{"compound": "Ba3BN3", "space_group": "P4/mmm, No. 123", "method": "r²SCAN", "conventional cell volume [Å³]": 147.7, "number of atoms in the cell": 7}
{"compound": "SrPt6B2", "space_group": "P6/mmm, No. 191", "method": "optB86b-vdW", "unit cell volume [Å³]": 151.6, "number of formula units Z": 1}
{"compound": "Sr2Ge", "space_group": "Pnma", "method": "PET-OMAD-S (machine-learned potential)", "conventional cell volume [Å³]": 387.7, "number of formula units Z": 4}
{"compound": "Ni2Mn3O8", "space_group": "P43212, No. 96", "method": "r²SCAN", "unit cell volume [Å³]": 533.5, "number of atoms in the cell": 52, "volume per atom [Å³]": 10.26}
{"compound": "Hf3B2N", "space_group": "P-3m1, No. 164", "method": "PET-OMat-S (machine-learned potential)", "unit-cell volume (Z = 1) [Å³]": 79.39, "volume per atom [Å³]": 13.23}
{"compound": "LuCu7O12", "space_group": "Im-3, No. 204", "method": "r2SCAN+U", "unit-cell volume (Z = 2) [Å³]": 376.8}
{"compound": "ordered Zr0.5Ti0.5C", "space_group": "P4/mmm, No. 123", "method": "GGA-PBEsol", "unit-cell volume [Å³]": 45.73, "number of atoms in the cell": 4}
{"compound": "hexagonal YAlO3", "space_group": "P63/mmc", "method": "r2SCAN+rVV10", "volume of the conventional unit cell (Z = 2) [Å³]": 116.8}
{"compound": "NiSb3", "space_group": "Im-3", "method": "r²SCAN", "conventional cell volume [Å³]": 775.4, "number of formula units Z": 8}
{"compound": "Sc4Li2AlGa3", "space_group": "Amm2, No. 38", "method": "r2SCAN+rVV10", "cell volume V (20 atoms) [Å³]": 386.3}
{"compound": "ordered InP0.5Sb0.5", "space_group": "Cm, No. 8", "method": "PET-OMat-S (machine-learned potential)", "unit cell volume [Å³]": 498.3, "number of atoms in the cell": 16}
{"compound": "Fe2ZrSn2", "space_group": "I4/mmm, No. 139", "method": "PET-OMat-S (machine-learned potential)", "volume of the unit cell [Å³]": 189.3, "number of atoms in the cell": 10}
{"compound": "Fe13Co2Ir", "space_group": "P4/mmm", "method": "r²SCAN", "unit-cell volume [Å³]": 189.3, "number of atoms in the cell": 16}
{"compound": "MgCo3O4", "space_group": "P3m1, No. 156", "method": "rigid-ion Morse (force field)", "remark": "not the ground state", "volume of the conventional unit cell (Z = 1) [Å³]": 96.00}
{"compound": "Li2CdSiS2Se2", "space_group": "Pm, No. 6", "method": "SevenNet-l3i5 (machine-learned potential)", "cell volume V [Å³]": 366.3, "number of atoms in the cell": 16, "volume per atom [Å³]": 22.90}
{"compound": "CsPbBr3", "space_group": "R-3c", "method": "MACE-MPA-0+D3(BJ) (machine-learned potential)", "unit-cell volume (hexagonal axes) [Å³]": 1221, "number of formula units Z": 6}
{"compound": "Ti5MoC6", "space_group": "C2/m, No. 12", "method": "r²SCAN", "volume of the conventional unit cell (Z = 2) [Å³]": 243.3, "volume per atom [Å³]": 10.14}
{"compound": "Mg2Hg2ZnTe5", "space_group": "I-4m2, No. 119", "method": "r²SCAN", "cell volume V (20 atoms) [Å³]": 668.1, "volume per atom [Å³]": 33.40}
{"compound": "CsDyBeTe3", "space_group": "Cmcm, No. 63", "method": "r2SCAN+rVV10", "cell volume (24 atoms) [Å³]": 827.8, "volume per atom [Å³]": 34.49}
{"compound": "RuCo3Si8", "space_group": "R-3m", "method": "r²SCAN", "unit cell volume (hexagonal axes) [Å³]": 470.7, "number of formula units Z": 3}
{"compound": "LaIr2Sn2", "space_group": "P4/nmm, No. 129", "method": "r²SCAN", "unit cell volume [Å³]": 219.5, "number of atoms in the cell": 10}
{"compound": "TiFeCo2", "space_group": "Fm-3m", "method": "r²SCAN", "cell volume V (16 atoms) [Å³]": 197.4}
{"compound": "rutile SnO2", "space_group": "P42/mnm", "method": "HSE", "unit cell volume [Å³]": 72.33, "number of atoms in the cell": 6}
{"compound": "SrCaTiSnO6", "space_group": "P4mm, No. 99", "method": "rigid-ion Morse (force field)", "volume of the unit cell [Å³]": 124.9, "number of formula units Z": 1, "volume per atom [Å³]": 12.49}